DFT results

## In2GaAsSb2 (P3m1)
DFT-PBEsol results
cell volume (Z = 1): 183.0 Å³
volume per atom: 30.50 Å³

## La3SbN2 (Pmmn)
r2SCAN+rVV10 results
cell volume (12 atoms): 291.0 Å³
volume per atom: 24.25 Å³

## CaTiO3 (R-3)
DFT-r2SCAN results
cell volume (hexagonal axes): 365.5 Å³
number of formula units Z: 6

## Ni2SiGe (Fm-3m)
DFT-r2SCAN results
cell volume: 188.8 Å³
number of formula units Z: 4
volume per atom: 11.80 Å³